Simulation summary

| compound | symmetry | theory | remark | magnetic moment per formula unit [μB] |
|---|---|---|---|---|
| VMnAsSb | #156 | WC | another spin order may be lower | 3.46 |
| AlCuCs2Cl6 | #15 | HSE06 | - | 0.00 |
| Co4PtNi2 | Cm | r2SCAN | another spin order may be lower | 9.12 |
| Sb2S6O21 | #2 | r²SCAN+rVV10 | - | 0.00 |
| MgGaVO4 | P4122 | r²SCAN+U | - | 0.00 |
| Ga3Co2Nb3 | #189 | LDA | - | 0.00 |
| CrNaSSe | #160 | mBJ | - | 3.0 |
| GaFeTl2Se4 | #121 | r²SCAN+rVV10 | - | 0.00 |
| Hf2RbSbS3 | #6 | PBE | - | 0.00 |
| VTiO4 | #26 | r2SCAN | other calculations of this phase find no net moment | 1.00 |
| FeCo2Ge4 | C2/m | PBEsol | other calculations of this phase find no net moment | 0.68 |
| GaPu3 | #99 | rev-vdW-DF2 | - | 0.00 |
| Zr3HfBN3 | #221 | r2SCAN | - | 0.00 |
| Ir2Sm2Ge | #71 | r2SCAN | 4f moments left out | 0.00 |
| Ga2AuBa6N | #14 | r2SCAN | - | 2.0 |
| BiHfSrN | #129 | HSE06 | - | 0.00 |
| NiCo2Ru | #8 | OFR2 | another spin order may be lower | 3.54 |
| CsRbO4 | #12 | r2SCAN | - | 2.00 |
| Au3Tm | #51 | PBE | 4f moments left out | 0.00 |
| TiAlAc2O6 | #148 | r²SCAN+U | the magnetic order is undecided | 1.0 |
| YGeTe3 | P-31m | r2SCAN | - | 0.00 |
| PdPt2Fe9 | #123 | LDA | another spin order may be lower | 24.21 |
| ZnFe3O2(PO4)2 | P21/c | r²SCAN+U | - | 0.00 |
| HfSrP2 | #166 | r2SCAN | - | 0.00 |